HSE06 run on wurtzite GaN (P63mc, no. 186), Ge(Ga)-S(N) associate finished: E_b (p-type limit, E_F = E_v, > 0 is attractive) = -0.75 eV, E_b (E_F = E_v + E_g/2, > 0 is attractive) = -0.75 eV, E_b (n-type limit, E_F = E_c, > 0 is attractive) = -0.75 eV, E_b (neutral pair from neutral constituents, > 0 is attractive) = -0.75 eV